DFT results

With r²SCAN+rVV10, we obtain for ZnCu₂SiTeSe₃ [P1] a shear modulus of 30 GPa and an elastic modulus (E) of 80 GPa.
With r²SCAN+rVV10, we obtain for Sc₂Ag₃YTe₆ [C2/m] a shear modulus of 18.4 GPa, an elastic modulus (E) of 49.9 GPa, a Poisson's coefficient ν of 0.35, a volumetric mass density of 6.45 g/cc, a B of 57.0 GPa and a universal anisotropy index (5G_V/GR + KV/KR − 6) of 1.1.
Calculations on Cu₄Ba₃Sb₄ [C2/m] with r²SCAN+rVV10 yield a shear modulus of 32.0 GPa, an elastic modulus (E) of 80.3 GPa, a Poisson's coefficient ν of 0.26, a volumetric mass density of 6.62 g/cc, a B of 53.9 GPa and a universal anisotropy index (5G_V/GR + KV/KR − 6) of 0.12.
With r²SCAN, we obtain for Hf5Sb4 [I4/m] a shear modulus of 21 GPa and an elastic modulus (E) of 56 GPa.
Calculations on Os₂GdSi₂ [I4/mmm] with r²SCAN yield a shear modulus of 90.9 GPa, an elastic modulus (E) of 231 GPa, a Poisson's coefficient ν of 0.27, a volumetric mass density of 11.7 g/cc, a B of 171 GPa and a universal anisotropy index (5G_V/GR + KV/KR − 6) of 0.17.
Calculations on PbTi2O5 [Pmmn] with r²SCAN+U yield a shear modulus of 37 GPa and an elastic modulus (E) of 89 GPa.
With r²SCAN, we obtain for BiZn₂Sc₅ [I4/mcm] a shear modulus of 43.2 GPa, an elastic modulus (E) of 108 GPa, a Poisson's coefficient ν of 0.25, a volumetric mass density of 5.40 g/cc, a B of 72.5 GPa and a universal anisotropy index (5G_V/GR + KV/KR − 6) of 0.64.
Calculations on β-bismuth monoiodide with r²SCAN+rVV10 yield a shear modulus of 7.6 GPa, an elastic modulus (E) of 19.8 GPa, a Poisson's coefficient ν of 0.30, a volumetric mass density of 6.89 g/cc, a B of 15.6 GPa and a universal anisotropy index (5G_V/GR + KV/KR − 6) of 3.5.
Calculations on Ti₅Te₄ [I4/m] with r²SCAN yield a shear modulus of 28 GPa and an elastic modulus (E) of 69 GPa.
Calculations on Tl₃O₄ [Fd-3m] with GGA-PBEsol yield a shear modulus of 26 GPa and an elastic modulus (E) of 73 GPa.
With r²SCAN, we obtain for TbRu2Si2 [I4/mmm] a shear modulus of 87.8 GPa, an elastic modulus (E) of 223 GPa, a Poisson's coefficient ν of 0.27, a volumetric mass density of 8.36 g/cc, a B of 159 GPa and a universal anisotropy index (5G_V/GR + KV/KR − 6) of 0.21.
Calculations on ScZr2Pd [Cmcm] with r²SCAN yield a shear modulus of 37 GPa and an elastic modulus (E) of 98 GPa.
Calculations on AgMgCr4Se8 [F-43m] with r²SCAN yield a shear modulus of 16.9 GPa, an elastic modulus (E) of 47.0 GPa, a Poisson's coefficient ν of 0.39, a volumetric mass density of 5.27 g/cc, a B of 71.0 GPa and a universal anisotropy index (5G_V/GR + KV/KR − 6) of 0.12.
With r²SCAN, we obtain for AlCuSiSe₄ [I-4] a shear modulus of 27 GPa and an elastic modulus (E) of 67 GPa.
With r²SCAN, we obtain for Zr₆MgN [P-1] a shear modulus of 39.2 GPa, an elastic modulus (E) of 102 GPa, a Poisson's coefficient ν of 0.30, a volumetric mass density of 5.82 g/cc, a B of 82.8 GPa and a universal anisotropy index (5G_V/GR + KV/KR − 6) of 1.5.
With r²SCAN, we obtain for Ba2GaSn3 [Cm] a shear modulus of 25.5 GPa, an elastic modulus (E) of 62.3 GPa, a Poisson's coefficient ν of 0.22, a volumetric mass density of 5.71 g/cc, a B of 36.9 GPa and a universal anisotropy index (5G_V/GR + KV/KR − 6) of 1.1.
With r²SCAN, we obtain for magnesium boron nitride [P4/mmm] a shear modulus of 60 GPa and an elastic modulus (E) of 154 GPa.
Calculations on IrNi₃Mg₂ [R-3m] with r²SCAN yield a shear modulus of 75.7 GPa, an elastic modulus (E) of 195 GPa, a Poisson's coefficient ν of 0.29, a volumetric mass density of 8.48 g/cc, a B of 152 GPa and a universal anisotropy index (5G_V/GR + KV/KR − 6) of 0.25.
Calculations on C₂₅H₂₄AgN₈O₃P [P1] with r²SCAN+rVV10 yield a shear modulus of 4.5 GPa, an elastic modulus (E) of 11.9 GPa, a Poisson's coefficient ν of 0.34, a volumetric mass density of 1.63 g/cc, a B of 11.5 GPa and a universal anisotropy index (5G_V/GR + KV/KR − 6) of 1.7.
Calculations on Al₂PtRu [Fm-3m] with r²SCAN yield a shear modulus of 115 GPa, an elastic modulus (E) of 294 GPa, a Poisson's coefficient ν of 0.28, a volumetric mass density of 10.7 g/cc, a B of 222 GPa and a universal anisotropy index (5G_V/GR + KV/KR − 6) of 0.07.
With r²SCAN, we obtain for Al₄AgLa₅ [P4/mmm] a shear modulus of 26.3 GPa, an elastic modulus (E) of 67.3 GPa, a Poisson's coefficient ν of 0.28, a volumetric mass density of 5.45 g/cc, a B of 50.6 GPa and a universal anisotropy index (5G_V/GR + KV/KR − 6) of 1.9.
Calculations on cesium tetrachloroaluminate [Pnma] with r²SCAN+rVV10 yield a shear modulus of 5.0 GPa, an elastic modulus (E) of 13.3 GPa, a Poisson's coefficient ν of 0.34, a volumetric mass density of 2.69 g/cc, a B of 13.4 GPa and a universal anisotropy index (5G_V/GR + KV/KR − 6) of 0.95.
Calculations on RhLa₃O₆ [R-3] with r²SCAN yield a shear modulus of 45 GPa and an elastic modulus (E) of 121 GPa.
With r²SCAN, we obtain for La₃Sr₂Si₇ [P-62m] a shear modulus of 31.3 GPa, an elastic modulus (E) of 80.7 GPa, a Poisson's coefficient ν of 0.29, a volumetric mass density of 4.37 g/cc, a B of 63.5 GPa and a universal anisotropy index (5G_V/GR + KV/KR − 6) of 0.29.